DFT results

At the HSE06+SOC level, electrons as charge carriers in Rb3B12H12Cl [R-3m] shows a highest power factor over relaxation time (with a coefficient of at least 100 microvolt per K, 600 K) of 7.7 ×10¹⁰ W/(m K² s) and a highest power factor over relaxation time (with a coefficient of at least 100 microvolt per K, 900 K) of 16 ×10¹⁰ W/(m K² s).
At the SevenNet-l3i5 (machine-learned potential) level, FeTa4P [P4/mcc] (+2.4% biaxial strain in the (001) plane, other dimensions held) shows an energy relative to the unstrained cell of 27.72 meV/atom and a mean in-plane stress, positive in tension of 11.16 GPa.
According to Boltzmann equation in r2SCAN, with Te's mass set to 74.9, Gd3As2Te [C2/m] (temperature: 300, mass of: Te, mass: 74.9) (remark: without scattering by electrons or spins; metallic, and in good metals electrons carry most of the heat; the lattice part leaves out scattering by electrons, so may be too high) has a lattice thermal conductivity along b at 300 K by the Boltzmann equation in r2SCAN, with one element's mass changed of 8.56 W/(m K) and a lattice thermal conductivity along c at 300 K by the Boltzmann equation in r2SCAN, with one element's mass changed of 9.36 W/(m K).
At the r2SCAN and r2SCAN+rVV10 level, MgSr2As2 [Cmc21] (remark: signs depend on the cell's orientation) shows a Pockels coefficient (r23) of 1.53 pm/V, a Pockels coefficient (r42) of 1.19 pm/V, a Pockels coefficient (r33) of -0.88 pm/V, a Pockels coefficient (r13) of 0.56 pm/V and a Pockels coefficient (r51) of 0.07 pm/V.
According to r2SCAN, Ag5YRa2S6 [C2/m] has an energy above hull of 0.0 meV/atom, a cohesive energy of 4.00 eV/atom, a density of 6.29 g/cm³ and a formation energy with spin-orbit coupling of -1.202 eV/atom.
According to r2SCAN, Rh2MgY2 [Immm] has a plasma frequency of 4.09 eV, a rms Fermi velocity of 5.08 ×10⁵ m/s, a resistivity times mean free path of 15.6 ×10⁻¹⁶ Ω m², a lowest plasma frequency of 3.68 eV, a highest plasma frequency of 4.61 eV and a resistivity times mean free path along best axis of 12.1 ×10⁻¹⁶ Ω m².
According to r2SCAN, Al6Tl4Na4Si6O24BrF [R3] has a formation energy of -2.76 eV per atom.
At the r2SCAN+rVV10 level, PtS2 [R-3m] shows a hole mass (in the ab plane) of 1.1 m_e and a hole mass (along c) of 3.2 m_e.
According to r2SCAN, a LaTaO4 gate dielectric on 4H-SiC (remark: a learned potential made the glass) has an insulator density of 6.990 g/cm³ and an insulator's optical permittivity of 4.053.
At the r2SCAN+rVV10+SOC level, Ge4Si(001) surface [I41/amd] (14.0 Å film, hydrogen-capped) shows a surface electron affinity of 3.62 eV.
According to r2SCAN, Am3Mg2Sb3O14 [R-3m] has an energy above hull of 0.0 meV/atom, a cohesive energy of 5.13 eV/atom, a density of 8.18 g/cm³ and a formation energy with spin-orbit coupling of -2.516 eV/atom.
According to r2SCAN, RhYCaGe2 [C2/m] has an interband ε2 (0.5 eV) of 20, an interband ε2 (0.75 eV) of 21, an interband ε2 (1 eV) of 22, an interband ε2 (1.25 eV) of 19, an interband ε2 (1.5 eV) of 18 and an interband ε2 (2 eV) of 16.